Simulation summary

According to DFT-HSE06, a pair made of O-site N and a Zn-on-Ga antisite in Ga1 In1 O4 Zn1 (#10) (an ordered alloy) (remark: the host may rearrange around N_O–Zn_Ga(+4); N_O–Zn_Ga(+4) may not be converged; shallow levels aren't counted) has a highest stable charge of 4 e.

At the DFT-HSE06 level, a pair made of La-site Ge and O-site N in A-type La2O3 (remark: Ge_La–N_O(+8) may not be converged; shallow levels aren't counted) shows a highest stable charge of 8 e.

According to DFT-HSE06, a pair made of Ga-site Sn and As-site Te in As1 Ga1 (remark: shallow levels aren't counted) has a highest stable charge of 2 e and a lowest stable charge of 0 e.

According to DFT-HSE06, Si on Zn's site next to a vacancy of O in wurtzite ZnO (P63mc) (remark: Si_Zn–v_O(+4) may not be converged; shallow levels aren't counted) has a highest stable charge of 4 e.